Calculated properties

Q: What does HSE06 give for a (010)-oriented surface of MgNb₃O₈ (Cm, No. 8) (top layer MgNb₃O₈, then MgNb₃O₈, from the bulk band edges)?
A: The surface electron affinity is 3.57 eV.